Calculated properties

## bulk 2H-molybdenum disulfide, N–vacancy pair moving on the S sublattice, charge state -1, unpaired electrons: 2
RPA+ on r²SCAN's orbitals results
remark: The program warned of lost_moment and saddle_point; this method missed its lab check
migration barrier (within the (0 0 1) plane): 2.44 eV

## AlN, He migration by the interstitial mechanism, wurtzite, charge 0
RPA+ on HSE06's orbitals results
remark: this method missed its lab check
migration barrier (along [0 0 1]): 1.79 eV